| compound | symmetry | functional | volume of the conventional unit cell (Z = 2) [Å³] |
|---|---|---|---|
| Zr2TiSi2 | P4/mbm, No. 127 | PET-MAD-S 1.6 (machine-learned potential) | 177.2 |